Simulation summary

r²SCAN run on K2MoO3S (space group C2/m) finished: heat capacity at constant volume (50 K) = 53.2 J/(mol K), heat capacity at constant volume (100 K) = 94.5 J/(mol K), heat capacity at constant volume (200 K) = 129.5 J/(mol K), heat capacity at constant volume (298 K) = 144.9 J/(mol K), heat capacity at constant volume (600 K) = 163.8 J/(mol K), heat capacity at constant volume (1000 K) = 170.1 J/(mol K)
r²SCAN run on nickelphosphide (Ni3P) finished: E_hull = 0.0 meV atom⁻¹, atomisation energy per atom = 4.77 eV/atom, density of states at the Fermi level = 0.54 per eV per atom, Sommerfeld constant without mass enhancement = 5.04 mJ/(mol K²), density = 8.08 g/cm³; vs lab value: Sommerfeld coefficient = 5.76 mJ/(mol K²) (single crystal), density = 7.833 g/cm³ (x-ray)
r²SCAN run on MgMnVS4 (space group Imm2) finished: heat capacity at constant volume (50 K) = 28.0 J/(mol K), heat capacity at constant volume (100 K) = 83.3 J/(mol K), heat capacity at constant volume (200 K) = 138.6 J/(mol K), heat capacity at constant volume (298 K) = 156.8 J/(mol K), heat capacity at constant volume (600 K) = 170.1 J/(mol K), heat capacity at constant volume (1000 K) = 172.9 J/(mol K)
r²SCAN+rVV10, harmonic, at constant volume run on pyrite-type CuSe2 finished: r2SCAN harmonic phonon heat capacity at 298 K = 72.0 J/(mol K)